[r2SCAN+rVV10] monoclinic Rb2BaMgCl6 [P2_1/c, #14]: ⟨q_Bader⟩(Rb) = 0.87 e, ⟨q_Bader⟩(Ba) = 1.59 e, ⟨q_Bader⟩(Mg) = 1.75 e, ⟨q_Bader⟩(Cl) = -0.85 e
[r2SCAN+rVV10] monoclinic Na2BaCeCl8 [P2/m, #10]: CBM effective mass = 17.00 m₀
[r2SCAN+rVV10] monoclinic Tl3BS3 [P2_1/m, #11]: ΔH_f = -0.51 eV per atom
[r2SCAN] CoSi2 contact on ZnS (001): interface energy E_int = 1.18 J/m²